Simulation summary

When RhCoMnSb [#216] is calculated with r2SCAN, the cell volume is 234.7 Å³ and the number of atoms in the cell is 16.
We ran MACE-MPA-0 (machine-learned potential) on SrPd5 [P6/mmm] and found that its conventional cell volume is 115.6 Å³ and its number of formula units Z is 1.